At the r²SCAN with spin–orbit coupling level, Al$_2$V$_3$W$_3$ (R32) shows a spin magnetisation of 0.08 T. According to r²SCAN with spin–orbit coupling, Zr2FeCo6 (C2/m) has a spin magnetisation of 1.06 T.